Simulation summary

We ran MACE-MPA-0 (machine-learned potential) on Sc2Ir3In2 in R3m, no. 160 and found that its unit cell volume (hexagonal axes, 21 atoms) is 394.5 Å³.
We ran r²SCAN+rVV10 on C9H5ClN2O2 in P-1, no. 2 and found that its conventional cell volume is 386.5 Å³ and its number of atoms in the cell is 38.
When CoPt3 in P4/mmm, no. 123 is calculated with OFR2, the unit cell volume (4 atoms) is 56.34 Å³.
When ThCoAl in P-62m, no. 189 is calculated with DFT-r2SCAN, the conventional cell volume (9 atoms) is 169.0 Å³.